Simulation summary

As measured, Au (Fm-3m) has a density of 19.3 g/cm³ (pure) and a = 4.079 Å (fcc, 298 K, X-ray diffraction). DFT (PBEsol) predicts that Au (space group Fm-3m) has a theoretical density of 19.27 g/cm^3, an average nearest-neighbour interatomic distance of 2.885 Å, an a of 4.080 Å and an average distance from the Au site to its 12 nearest neighbors of 2.885 Å.
r2SCAN+rVV10 predicts that Cu4I3Cl (space group #215) has a theoretical density of 5.63 g/cm^3, a decomposition energy (negative if stable) of 54 meV per atom and a cohesive energy (E_coh) of 3.02 eV per atom.
In experiments on PbGa2GeS6 (orthorhombic, Fdd2), the density is 4.26 g/cm³ (calculated from X-ray cell). r2SCAN+rVV10 predicts that PbGa2GeS6 (space group #1) has a theoretical density of 4.36 g/cm^3, a decomposition energy (negative if stable) of 24 meV per atom and a cohesive energy (E_coh) of 3.84 eV per atom.
DFT (PBEsol) predicts that VNb2CN2 (space group P-6m2) (on the lattice of TaNb2CN2) has an average DOS within approximately ±0.2 eV of the Fermi level of 0.470 states/eV per atom, a Drude plasma energy ħω_p averaged over directions of 3.530 eV, an in-plane Drude plasma frequency of 4.202 eV, a bulk resistivity × MFP, directional mean of 15.45 10⁻¹⁶ Ω m², an ab-plane ρ × λ of 10.94 10⁻¹⁶ Ω m² and a ρ0 × λ (∥ c) of 88.39 10⁻¹⁶ Ω m².
DFT (r2SCAN) predicts that Ti2VCN2 (space group #139) has a lowest q = 0 optical phonon frequency ν_opt (minus sign if imaginary) of 227.5 cm^-1.
DFT (r2SCAN) gives Ti2CrSi6 (space group P2221) (no spin) a theoretical density of 4.44 g/cm^3, a cohesive energy (E_coh) of 4.93 eV per atom and a D(EF) of 0.361 per eV per atom.
DFT (r2SCAN) gives UNiC2 (space group #38) a theoretical density of 10.73 g/cm^3, a decomposition energy (negative if stable) of 73 meV per atom, a cohesive energy (E_coh) of 6.48 eV per atom and a D(EF) of 0.72 per eV per atom.
r2SCAN+rVV10 gives NaLi2NbSe4 (space group #5) a formation energy of -1.1 eV per atom.